We ran r2SCAN+rVV10 on LiAsF6 [R-3] and found that its volume of the unit cell (hexagonal axes) is 263.5 Å³ and its number of atoms in the cell is 24.
We ran GGA-PBEsol on CsCl-type YCu and found that its conventional cell volume (Z = 1) is 40.17 Å³.
We ran LDA on the Hf-Pb compound HfPb2 [Cmcm] and found that its unit cell volume (Z = 4) is 286.7 Å³.
We ran r²SCAN on TcI2Cl2 [P2/c] and found that its unit cell volume (10 atoms) is 329.4 Å³.
When the Ni-Pd-Cu compound NiPd2Cu [P4/mmm] is calculated with r²SCAN, the unit cell volume (4 atoms) is 52.36 Å³.
We ran PET-OMat-S+D3(BJ) (machine-learned potential) on ordered In0.25Ga0.75SeI [P1] and found that its volume of the unit cell is 382.8 Å³ and its number of atoms in the cell is 12.
We ran r²SCAN on strontium calcium bismuth oxide (SrCa4Bi2O2) [Pmm2] and found that its cell volume is 226.0 Å³ and its number of formula units Z is 1.
When the Mn-Pt-Ni compound MnPt2Ni8 [C2/m] is calculated with r²SCAN, the volume of the unit cell (22 atoms) is 259.1 Å³.
When lanthanum titanium aluminum oxide (La3Ti2AlO9) [P-3m1] is calculated with GGA-PBE, the unit-cell volume (15 atoms) is 179.4 Å³ and the volume per atom is 11.96 Å³.
We ran r²SCAN on yttrium molybdenum nitride (YMo2N5) [P21/c] and found that its unit cell volume is 451.8 Å³ and its number of formula units Z is 4.
When NaSi2N3 [Cmc21] is calculated with GGA-PBEsol, the unit cell volume (Z = 4) is 255.0 Å³.
We ran r²SCAN on radium zirconium oxide (RaZrO3) [Pm-3m] and found that its volume of the unit cell (Z = 1) is 76.50 Å³.
We ran HSE06 on iron platinum aluminum carbide (Fe2PtAlC) [P4/mmm] (remark: doubtful) and found that its conventional cell volume (Z = 1) is 61.77 Å³ and its volume per atom is 12.35 Å³.
When KCeGeSe4 [P21] is calculated with r²SCAN, the cell volume (14 atoms) is 423.2 Å³.
We ran GGA-PBE on barium iridium phosphide (BaIrP) [P213] and found that its unit cell volume is 278.2 Å³ and its number of formula units Z is 4.
When antifluorite Be2Si is calculated with r²SCAN, the volume of the conventional unit cell (Z = 4) is 147.5 Å³ and the volume per atom is 12.29 Å³.
We ran MACE-MPA-0+D3(BJ) (machine-learned potential) on Rh3P3I4Cl2 [Cm] and found that its cell volume is 590.7 Å³, its number of atoms in the cell is 24 and its volume per atom is 24.61 Å³.
When the Cr-Mn-Fe compound CrMnFe [P-3m1] is calculated with r²SCAN, the conventional cell volume is 75.60 Å³ and the number of atoms in the cell is 6.
When CePrGeBr2 [P3m1] is calculated with r2SCAN+rVV10, the cell volume V is 160.8 Å³, the number of formula units Z is 1 and the volume per atom is 32.15 Å³.
We ran PET-OMat-S (machine-learned potential) on PtCu [Pmmn] and found that its volume of the conventional unit cell is 55.64 Å³ and its number of atoms in the cell is 4.
When SrGaGeH [P3m1] is calculated with GGA-PBEsol, the cell volume is 74.31 Å³ and the number of atoms in the cell is 4.
We ran r2SCAN+rVV10 on cadmium zinc tin antimonide (CdZnSn2Sb4) [I-4] and found that its conventional cell volume is 4710 Å³ and its number of formula units Z is 18.
When tantalum vanadium oxide (TaVO4) [Cmmm] is calculated with GGA-PBE, the unit cell volume (Z = 2) is 135.1 Å³.
When KGe2Br5 [I4/mcm] is calculated with r2SCAN+rVV10, the volume of the unit cell is 941.1 Å³ and the number of formula units Z is 4.